DFT results

With HSE06, we obtain for AmGe2VO7 (No. 5) a computed least direct gap of 2.91 eV.